At the r²SCAN+rVV10 level, hydrodresserite (BaAl2(CO3)2(OH)4·3H2O) shows an effective mass of holes at 17° to the a-axis of 5.4 m_e, an effective hole mass along a direction tilted 16° from the normal to the a–b plane of 12 m_e and an effective mass of holes at 9° to the b-axis of 35 m_e.
According to r²SCAN, TaO2 (I41/a) has an in-plane (ab) hole effective mass of 9.2 m_e and an effective mass of holes in the c direction of 1.4 m_e.
According to r²SCAN+U+rVV10, Mn4(C2O4)(PO4)2·2H2O (P21/c, #14) has a mh* along b of 1.0 m_e.
According to r²SCAN, GaCoNd3S7 (P63, #173) has an in-plane (ab) hole effective mass of 16 m_e and an effective mass of holes in the c direction of 2.9 m_e.
According to r²SCAN+rVV10, C8H12Cl2N4Zn (P-1) has a hole mass along an axis tilted 5° from [10−1] of 4.3 m_e, an effective mass of holes at 11° to the b-axis of 5.9 m_e and a hole mass along an axis tilted 20° from [101] of 30 m_e.
At the r²SCAN level, Sr2Sn3O8 (C2/m) shows a mh* along b of 2.4 m_e, an effective hole mass along a direction tilted 6° from the c axis of 8.3 m_e and a hole eff. mass (6° from bc-plane normal) of 19 m_e.
At the r²SCAN+rVV10 level, InRb3Cs2Cl6 (C2/m, #12) shows a mh* along b of 5.5 m_e, an effective hole mass along a direction tilted 8° from the c axis of 10 m_e and a hole eff. mass (8° from bc-plane normal) of 30 m_e.
According to r²SCAN, YAcBi2O6 (R3) has an in-plane (ab) hole effective mass of 2.0 m_e and an effective mass of holes in the c direction of 38 m_e.
At the r²SCAN level, Sn2Li2S3 (C2/m, #12) shows a mh* along b of 0.54 m_e, an effective hole mass along a direction tilted 10° from the c axis of 0.58 m_e and a hole eff. mass (10° from bc-plane normal) of 1.0 m_e.
At the r²SCAN level, Zr2LaF11 (Ibam, #72) shows a mh* along b of 6.5 m_e, an a-axis hole effective mass of 12 m_e and an effective mass of holes in the c direction of 14 m_e.
At the r²SCAN+U level, ZrV2F8 (C2/m) shows an effective mass of holes in the c direction of 2.6 m_e and a mh* along b of 43 m_e.
According to r²SCAN, Ho2SiO4S (Pbcm, #57) has a mh* along b of 0.30 m_e and an effective mass of holes in the c direction of 7.0 m_e.
According to r²SCAN, Sr2MgB2O6 (R-3m, #166) has an in-plane (ab) hole effective mass of 0.91 m_e and an effective mass of holes in the c direction of 5.6 m_e.
At the r²SCAN level, Rb3Cd2Cl2F5 (I4/mmm) shows an in-plane (ab) hole effective mass of 2.9 m_e and an effective mass of holes in the c direction of 19 m_e.
According to r²SCAN+rVV10, ThCs2Br4Cl2 (C2/m, #12) has a mh* along b of 1.1 m_e and an effective mass of holes in the c direction of 1.2 m_e.
According to r²SCAN+rVV10, K2NaLiTe2 (Ibam) has an a-axis hole effective mass of 0.93 m_e, an effective mass of holes in the c direction of 1.0 m_e and a mh* along b of 49 m_e.